DFT results

Formula & Space group & Method & Result \\
\hline
orthorhombic AlLi2 & No. 63 & MACE-MPA-0 (machine-learned potential) & volume of the conventional unit cell (Z = 4) 198.5 Å³; volume per atom 16.54 Å³ \\
tetragonal Pd4Ba2PGe3 & No. 99 & DFT (PBE) & volume of the conventional unit cell 213.2 Å³; number of atoms in the cell 10 \\
orthorhombic MoWTa & No. 38 & SevenNet-0 (machine-learned potential) & volume of the conventional unit cell (12 atoms) 200.8 Å³; volume per atom 16.73 Å³ \\
alpha-quartz-type BPO4 & - & MACE-MPA-0 (machine-learned potential) & volume of the conventional unit cell 180.7 Å³; number of formula units Z 3 \\
rhombohedral Pb2SeTe & No. 166 & DFT-LDA & volume of the conventional unit cell (hexagonal axes, 12 atoms) 353.6 Å³ \\
cubic In7YP8 & No. 216 & r2SCAN meta-GGA & volume of the conventional unit cell (Z = 4) 1697 Å³ \\
orthorhombic PdFe2MnB2 & No. 35 & PET-OMat-S (machine-learned potential) & volume of the conventional unit cell (24 atoms) 237.2 Å³ \\
Ag2CdSnSe2S2 & C2 & r2SCAN+rVV10 & volume of the conventional unit cell 412.2 Å³; number of formula units Z 2; volume per atom 25.76 Å³ \\
rhombohedral NiAgTe2 & No. 166 & SevenNet-l3i5 (machine-learned potential) & volume of the conventional unit cell (hexagonal axes, 12 atoms) 269.5 Å³ \\
monoclinic TiSc5N6 & No. 12 & r2SCAN meta-GGA & volume of the conventional unit cell 263.0 Å³; number of formula units Z 2 \\
orthorhombic AuC2N3 & No. 63 & r2SCAN+D3(BJ) & volume of the conventional unit cell 329.1 Å³; number of formula units Z 4; volume per atom 13.71 Å³ \\
rhombohedral GaRu4Nb3 & No. 166 & r2SCAN meta-GGA & volume of the conventional unit cell (hexagonal axes) 363.8 Å³; number of atoms in the cell 24; volume per atom 15.16 Å³ \\
monoclinic PtBaO3 & No. 12 & r2SCAN meta-GGA & volume of the conventional unit cell 308.8 Å³; number of formula units Z 4 \\
hexagonal Nb2TiN3 & No. 187 & r2SCAN meta-GGA & volume of the conventional unit cell 62.90 Å³; number of formula units Z 1 \\
tetragonal AgCsO & No. 139 & r2SCAN+rVV10 & volume of the conventional unit cell (Z = 8) 629.3 Å³ \\
monoclinic V2Mg2O7 & No. 12 & r2SCAN meta-GGA & volume of the conventional unit cell (Z = 2) 264.9 Å³; volume per atom 12.04 Å³ \\